Calculated properties

Crystal & Symmetry & Case & Theory & Result & measured \\
\hline
Mg$_{2}$HfO$_{4}$ & C2/m, #12 & Mn$_{Hf}$ & DFT-HSE06 & transition level above valence band (0/-1) 2.11 eV; transition level below conduction band (0/-1) 3.38 eV; transition level above valence band (-1/-2) 3.69 eV; transition level below conduction band (-1/-2) 1.79 eV & - \\
ordered Hf$_{0.8}$Zr$_{0.2}$N & I4/m, #87 & - & DFT-r2SCAN & net magnetic moment 0.00 μB per atom & - \\
(110)-oriented Ba$_{6}$ZrO$_{8}$ surface & Fm$\bar{3}$m, #225 & outermost layer half a plane of Ba, subsurface 2 O & DFT-r2SCAN & empty surface states below conduction bottom 0.91 eV; tensile surface stress averaged over directions 0.1 N/m & - \\
β-FeSO$_{4}$ & - & - & B3LYP & spin moment of Fe 3.42 μB & FeSO4 (orthorhombic, Cmcm): ordered moment 4.1 μB (for Fe, 4.2 K) \\
Ag2Te2O5 & Ima2 & - & r²SCAN+rVV10 & nearest neighbours (Te–O) 1.85 Å; nearest neighbours (Ag–O) 2.22 Å & - \\
Sr$_{5}$Zn$_{6}$ & Cmmm, #65 & - & DFT-r2SCAN & electrons per atom (filled shells, Zn 3d) 10; band centre from the Fermi level (filled shells, Zn 3d) -7.35 eV & - \\
CuAu$_{2}$In$_{4}$ & R$\bar{3}$m, #166 & - & DFT-r2SCAN & lowest optical phonon at the zone centre (negative if imaginary) 49.05 cm⁻¹ & - \\
HfTiPd & P4/mmm, #123 & - & DFT-r2SCAN & absorption of a small sphere in water (400 to 700 nm) 13 μm²/μm³; absorption of a small sphere in water (700 to 1350 nm) 4.1 μm²/μm³ & - \\
LaCu$_{3}$B & Pm$\bar{3}$m, #221 & - & BLYP & formation energy -0.03 eV per atom & - \\
BaAl$_{2}$TiO$_{6}$ & C2/c, #15 & - & DFT-HSE06 & calculated band gap 5.83 eV & - \\
P21212 Pd7Se4(100) on I4/mcm Ba3SiO5(001) & - & - & r²SCAN+rVV10 & shortest distance across 2.00 Å & - \\
NaEu(CO$_{3}$)$_{2}$ & Pmc2$_{1}$, #26 & - & DFT-r2SCAN & hole mass (along a) 3.5 m_e; hole mass (along c) 9.8 m_e; hole mass (along b) 39 m_e & - \\